With HSE06, we obtain for GaGeSbO6 (P42nm) a conventional cell volume (18 atoms) of 183.6 Å³.

Calculations on chalcopyrite AgAlS<sub>2</sub> with HSE06 yield a conventional cell volume (16 atoms) of 341.5 Å³.

With r²SCAN, we obtain for CaScHf<sub>2</sub>N<sub>4</sub> (Imma) a conventional cell volume of 388.8 Å³ and a number of atoms in the cell of 32.

Calculations on Cr3Bi2 (R-3m) with PBEsol yield a conventional cell volume (hexagonal axes) of 536.8 Å³ and a number of atoms in the cell of 30.